DFT results

Cu3CdTi4O12 in Im-3 / BLYP / enthalpy of formation -2.14 eV per atom